| crystal | space group | functional | remark | reciprocal of the direction-averaged inverse hole effective mass [m_e] |
|---|---|---|---|---|
| PbF₄ | C2/c | r²SCAN | doubtful | 2.777 |